First-principles data

Compound, Space group, Case, Theory, Remark, CBM effective mass [m0]
LiCrSnCl6, "P-31c, trigonal", -, r2SCAN+U, -, 2.30
Au2AlBSe4, "I-4, tetragonal", in the Ag2AlBSe4 lattice, HSE06, -, 0.11
KAl2F7, "Cmmm, orthorhombic", -, r2SCAN+D3(BJ)-ATM, -, 0.53
Mg2AsBiO6, "R3, rhombohedral", in the Mg2ScBiO6 lattice, HSEsol, -, 0.71
SrTaO2N, "Ima2, orthorhombic", -, r2SCAN, -, 0.52
Cs4Mg3CdF12, "R-3m, rhombohedral", -, r2SCAN, -, 0.81
Tb2O2S, "P-3m1, trigonal", -, r2SCAN, -, 0.66
ZnCu2SiTe3S, "Pc, monoclinic", -, TASK, doubtful, 0.22
Sc2InAlN4, "Cmmm, orthorhombic", -, TPSS, doubtful, 0.29
LiCd2GaS4, I-4, +3% biaxial strain in the (001) plane, mBEEF, -, 0.25
K2AlGaTe4, "I-42m, tetragonal", -, HSE06, -, 0.33
Lu2CN2O2, "P63/mmc, hexagonal", in the In2CN2O2 lattice, SCAN, -, 0.65